{"compound": "Ba2ZnGe2OS6", "space_group": "P-421m", "system": "wavelength: 400, thickness: 2000, diameter: 80, bias: 5, gap: HSE06, bands: semilocal", "method": "a photodiode's simulation (drift-diffusion, with HSE06's gap and AMSET on r2SCAN's bands)", "remark": "for evenly absorbed light, since the calculation absorbs none", "PD bandwidth [GHz]": 0.28, "saturation photocurrent per unit area [A/cm²]": 51.1}
{"compound": "FePS", "space_group": "P21/c, no. 14", "method": "a photodiode's simulation (drift-diffusion, with HSE06's gap and carriers and r2SCAN's spectrum)", "remark": "for evenly absorbed light, since the calculation absorbs none", "PD bandwidth [GHz]": 13.02, "saturation photocurrent per unit area [A/cm²]": 8653.3}